Mg3BeAl8O16 (space group P6_3mc, No. 186) was studied in r2SCAN, where its u_rms,∥c(O, 298 K) equals 0.061 Å and its rms displacement of O perpendicular to c at 298 K equals 0.061 Å.
Within r²SCAN+U+rVV10, Ag15Co15Pt2InSbO38 (space group P3) is found to have an incompressibility of 132 GPa.